Calculated properties

Compound & Space group & Theory & Remark & Result \\
\hline
LiHgZn2F8 & Cmmm & DFT (r2SCAN) & - & mean Bader charge on lithium atoms 0.93 e; mean Bader charge on mercury atoms 1.60 e; mean Bader charge on zinc atoms 1.55 e; mean Bader charge on fluorine atoms -0.70 e \\
K2ZnSnBr6 & R3 & r²SCAN+rVV10 & - & CBM effective mass 0.68 m_e \\
Ba2AuAs & R-3m & SCAN+rVV10 & - & atomic volume 36.8 A^3/atom \\
film of largely disordered LaPt on amorphous hafnium oxide, with 7 O/nm² at the interface & - & DFT (r2SCAN) & a learned potential made the glass & vacuum WF of the gate electrode with the dielectric removed 3.371 eV \\